Calculated properties

r²SCAN run on zircon-type TmVO₄(110), top layer 2 O, then TmV (remark: 4f levels left out) finished: filled surface states above valence top = 0.35 eV, tensile surface stress averaged over directions = 1.9 N/m
r²SCAN+rVV10 run on Cs₂TlBr₅(100) [Pnma, No. 62], top layer Cs, then 3 Br finished: filled surface states above valence top = 0.24 eV, tensile surface stress averaged over directions = 0.0 N/m
r²SCAN run on MgSiTeO₆(0001) [P3̄1c, No. 163], top layer a half layer of Mg, then 3 O finished: filled surface states above valence top = 0.20 eV, tensile surface stress averaged over directions = -2.8 N/m
r²SCAN+rVV10 run on Al(OH)2I·2H2O [C2/c], (010) surface, ending in 2 H over 2 O finished: filled surface states above valence top = 0.66 eV, empty surface states below conduction bottom = 0.10 eV, tensile surface stress averaged over directions = 0.3 N/m
r²SCAN run on BaNd₂CoS₅(101) [I4/mcm, No. 140], top layer a half layer of S, then Nd (remark: 4f levels left out) finished: filled surface states above valence top = 0.32 eV, tensile surface stress averaged over directions = 0.3 N/m
r²SCAN run on YAgW₂O₈(010) [C2/m, No. 12], top layer Y, then 2 O and W finished: filled surface states above valence top = 0.21 eV, empty surface states below conduction bottom = 0.17 eV, tensile surface stress averaged over directions = -0.1 N/m
r²SCAN+rVV10 run on CsTbS₂(101̄1) [R3̄m, No. 166], top layer a half layer of Cs, then S (remark: 4f levels left out) finished: filled surface states above valence top = 0.10 eV, tensile surface stress averaged over directions = 0.4 N/m